First-principles data

When DyCo₄B₄ (001) [P4₂/nmc, tetragonal] is calculated with RPBE, the RPBE adsorption energy of H is -0.68 eV, the E_ads of CH₃ (RPBE) is 0.57 eV and the difference in adsorption energy (H minus CH₃) calculated with the RPBE functional is -1.25 eV.
When CsCl-type NiAl (110) is calculated with RPBE, the RPBE adsorption energy of H is -0.16 eV, the E_ads of CO (RPBE) is -0.85 eV and the difference in adsorption energy (H minus CO) calculated with the RPBE functional is 0.70 eV.
We ran RPBE on ZrTi₄Te₄ (110) [I4/m, tetragonal] and found that its RPBE adsorption energy of H is -0.30 eV.
We ran RPBE on UIr₂Si₂ (001) [I4/mmm, tetragonal] and found that its RPBE adsorption energy of H is -0.37 eV, its E_ads of CO (RPBE) is -1.55 eV and its difference in adsorption energy (H minus CO) calculated with the RPBE functional is 1.18 eV.